Calculated properties

Task: estimate the DFT (r2SCAN) result for the (001) surface of CuAlS2 (space group P-4m2) (ending in half a plane of Cu over S).
Answer: vertical relaxation of surface copper (negative towards the centre of the slab) -1.01 Å